Simulation summary

Compound	Symmetry	Case	Theory	Remark	Result
Cs(NH₃)₂Te	#15	-	r2SCAN+rVV10	-	λ_dip (reflectance) 600 nm; reflectance at the local minimum of the reflection spectrum 8 %
Sr₄Cu₃Mn₂O₄Se₄	#21	-	r2SCAN	-	total magnetic moment per atom 0.0 μ_B/atom
LaYRh6B4	Pmmm	-	r2SCAN	-	reflectance at 450 nm 45 %; reflectance at 550 nm 50 %; reflectance at 633 nm 56 %; reflectance at 650 nm 58 %
C15 YRh₂ (111)/cubic ZrRu (111)	-	-	r2SCAN+rVV10	-	work of separation W_sep 3.60 J/m2; shortest nearest-neighbor distance across the interface 2.56 Å; contact potential difference -0.445 eV
PtS₂	#166	N(S), defect formation energy minimized over growth conditions	r2SCAN+rVV10 with HSE06 band edges	-	E_f(q = +1, EF = E_VBM) 3.70 eV; E_f(q = 0, EF = E_VBM) 3.80 eV; E_f(q = -1, EF = E_VBM) 5.36 eV
Sr₃TiAl₂O₉	#164	+1% equibiaxial strain in (0001)	r2SCAN	-	mean atomic volume 11 Å³ per atom
K2MgRh2O6	R-3	-	r2SCAN	-	site-averaged Rh spin moment (incl. induced contributions) 1 μ_B
Sr₃Sb₂O	#63	-	r2SCAN+rVV10	-	bare Drude plasma energy 4.22 eV; smallest eigenvalue of the unscreened plasma frequency tensor 0.13 eV; lowest-energy plasmon 2.59 eV; width of the transparent window on the high-energy side of the plasmon 0.28 eV; percentage of solar radiation absorbed by an opaque slab 51 %
CuHgSeBr	Pmma	O on Br's site, site 2e at 0.25 0 0.49	r2SCAN+rVV10 with HSE06 band edges	further charges may be stable	(0/-) level relative to the valence band maximum 0.46 eV; (0/-) level's depth below the conduction band minimum 1.36 eV
NaHgAlCl₆	#5	-	r2SCAN+rVV10	-	Al NQCC (absolute value) 7.16 MHz; maximum aluminum nuclear quadrupole resonance (NQR) frequency 2.05 MHz
HfSi	#63	-	r2SCAN	metallic, and in good metals electrons carry most of the heat	Wiedemann–Franz electronic thermal conductivity at 300 K 61 W/m·K; ratio of bulk modulus to shear modulus 1.58; longitudinal sound velocity vL 5.40 km s⁻¹; shear wave velocity 3.17 km s⁻¹; average sound velocity 3.51 km s⁻¹; Debye temperature 408 K; minimum phonon thermal conductivity 0.99 W/m·K
HfZrO4	P21	-	r2SCAN	-	total magnetic moment per atom 0.0 μ_B/atom